Task: estimate the r²SCAN result for Zr2TiN2 in No. 12.
Answer: unit-cell volume (20 atoms) 270.0 Å³

Task: estimate the GGA-PBEsol result for SnSi5N8 in No. 6.
Answer: unit-cell volume 158.8 Å³ and number of formula units Z 1